Computed values

With HSE06 hybrid DFT, we obtain for magnesium at the silver position (Mg_Ag) (next to 10 Ag and 2 Sn) in Ag5Sn [R32] (1-in-20 replacement) an electronic density of states near the Fermi level (within about 0.4 eV) of 0.233 states/eV per atom.
With r2SCAN meta-GGA, we obtain for La3CoAl3Si2 [P-62m] a nearest-neighbour bond length d(Co–Al) of 2.71 Å, a nearest-neighbour bond length d(Al–Si) of 2.87 Å and a nearest-neighbour bond length d(La–Co) of 2.89 Å.
With HSE06 hybrid DFT, we obtain for a neutral vacant boron site (Va_B) in Al2BAs3 [Imm2] (30-atom supercell) a calculated largest spacing between adjacent energy levels near the Fermi level of 1.276 eV and a calculated energy gap between occupied and unoccupied states of 0.000 eV.
With r2SCAN+rVV10, we obtain for a copper interstitial defect (Cu_i) in GaGe2Sb [I-42d] a binding energy of a single interstitial Cu atom of -1.64 eV, a partial atomic volume of a single added Cu atom of 12.2 Å3 and a change in total magnetic moment of the cell on adding one Cu atom of 0.00 μB.